{"compound": "W2CoNi", "space_group": "I4/mmm", "method": "SevenNet-l3i5 (machine-learned potential)", "unit cell volume [Å³]": 105.8, "number of atoms in the cell": 8}
{"compound": "CdY2ScN", "space_group": "P4/mmm", "method": "r2SCAN+D3(BJ)-ATM", "unit cell volume [Å³]": 103.3, "number of atoms in the cell": 5, "volume per atom [Å³]": 20.65}
{"compound": "Cd4Se3Te", "space_group": "P3m1", "method": "PBEsol+D3(BJ)", "unit cell volume [Å³]": 227.7, "number of formula units Z": 1}
{"compound": "NiAgCu4Al2", "space_group": "R3m", "method": "SevenNet-0 (machine-learned potential)", "unit cell volume (hexagonal axes) [Å³]": 311.3, "number of formula units Z": 3}